Simulation summary

When Li2PtH6 (lithium hexahydridoplatinate(IV)) (Fm-3m, #225) is calculated with PBEsol, the Poisson's ratio ν_H in the Hill approximation is 0.195, the longitudinal sound velocity v_l (polycrystalline) is 3.787 km s⁻¹, the transverse elastic wave velocity in the polycrystal is 2.331 km s⁻¹ and the Debye characteristic temperature from elastic data is 383.6 K.